Simulation summary

According to r2SCAN+rVV10, RbI(110)/Sr3BiN(110), lattice match 2 has a work of separation of 0.553 J/m², a shortest distance across of 3.53 Å and an interface dipole of -0.459 eV.
At the r2SCAN+rVV10 level, Fm-3m TbTe(100) on P63/mmc V2GaC(10-10) shows a work of separation of 1.14 J/m², a shortest distance across of 2.38 Å and a contact potential of -0.97 eV.
At the r2SCAN+rVV10 level, P63/mmc LiNbO2(0001) on Fd-3m MgAl2O4(111) shows a work of separation of 3.52 J/m², a shortest distance across of 1.73 Å and an interface dipole of -0.65 eV.
At the r2SCAN+rVV10 level, Mg3P2(110)/KTbS2(10-14) shows a work of separation of 0.86 J/m², a shortest distance across of 2.50 Å and an interface dipole of 1.17 eV.
At the r2SCAN+rVV10 level, Sr3BiN(110)/LuNbO4(010) shows a work of separation of 0.54 J/m², a shortest distance across of 2.64 Å and an interface dipole of -1.97 eV.
At the r2SCAN+rVV10 level, K3P(10-10)/Zn2PN3(100), lattice match 2 shows a work of separation of 0.856 J/m², a shortest distance across of 2.27 Å and an interface dipole of -1.89 eV.
At the r2SCAN+rVV10 level, I-4 ZnIn2Se4(001) on R-3m Ba3As2O8(01-15) shows a work of separation of 0.647 J/m², a shortest distance across of 2.13 Å and an interface dipole of 1.23 eV.
According to r2SCAN+rVV10, the interface between Cr(110) and Al-terminated V2AlC(0001) (211 MAX structure) has a work of separation of 3.97 J/m², a work of adhesion (at most twice the metal's surface energy) of 3.97 J/m², a contact angle of 74.5 degrees and a spacing of 2.28 Å.